Computed values

r2SCAN predicts that AlGa2B3 (No. 71) has a net magnetic moment of 0.0 μB per atom. r2SCAN gives Al3CuY8 (No. 186) a net magnetic moment of 0.0 μB per atom.